When ZnGaAlSeTe3 (space group P1, #1) is calculated with DFT-PBEsol, the volume of the unit cell (Z = 1) is 197.8 Å³ and the volume per atom is 28.25 Å³. We ran PBE+U on EuAu2CdGe (space group P4/nmm, #129) and found that its volume of the unit cell is 235.8 Å³ and its number of formula units Z is 2. We ran DFT-PBE on hcp thallium and found that its volume of the unit cell is 62.19 Å³ and its number of atoms in the cell is 2. When InAlPAs (space group R3m, #160) is calculated with PET-OMAD-S+D3(BJ) (machine-learned potential), the volume of the unit cell (hexagonal axes) is 280.6 Å³, the number of atoms in the cell is 12 and the volume per atom is 23.39 Å³. When scheelite-type potassium perruthenate is calculated with MACE-MPA-0 (machine-learned potential), the volume of the unit cell is 460.2 Å³ and the number of atoms in the cell is 24. We ran DFT-r2SCAN on Ti4Co3NiSi4 (space group Pm, #6) and found that its volume of the unit cell is 154.1 Å³, its number of atoms in the cell is 12 and its volume per atom is 12.84 Å³. We ran PET-OMat-S (machine-learned potential) on double perovskite Ba2LiOsO6 and found that its volume of the unit cell (40 atoms) is 551.3 Å³. When Sn2C3Si3 (space group R3m) is calculated with PET-OMAD-S (machine-learned potential), the volume of the unit cell (hexagonal axes) is 366.1 Å³ and the number of formula units Z is 3. We ran DFT-HSE06 on Au4Ag4Sn (space group I4/mmm) and found that its volume of the unit cell (18 atoms) is 326.8 Å³. We ran DFT-PBEsol on YGaV2O8 (space group I-4, #82) and found that its volume of the unit cell (24 atoms) is 255.9 Å³. When VRh (space group P4/mmm, #123) is calculated with DFT-PBEsol, the volume of the unit cell is 26.37 Å³, the number of atoms in the cell is 2 and the volume per atom is 13.18 Å³. We ran DFT-r2SCAN on Ba4Lu6O13 (space group Iba2, #45) and found that its volume of the unit cell is 1524 Å³, its number of formula units Z is 4 and its volume per atom is 16.56 Å³. We ran DFT-PBE on B3Al2Sb5 (space group C2, #5) and found that its volume of the unit cell (20 atoms) is 452.6 Å³ and its volume per atom is 22.63 Å³. We ran DFT-r2SCAN on CaRhPdB2 (space group F222, #22) and found that its volume of the unit cell (Z = 8) is 591.6 Å³ and its volume per atom is 14.79 Å³. We ran DFT-r2SCAN on BaSrO2 (space group R-3m, #166) and found that its volume of the unit cell (hexagonal axes) is 229.9 Å³ and its number of formula units Z is 3. When CaF2-type nickel disilicide is calculated with DFT-PBE, the volume of the unit cell is 161.3 Å³, the number of formula units Z is 4 and the volume per atom is 13.44 Å³.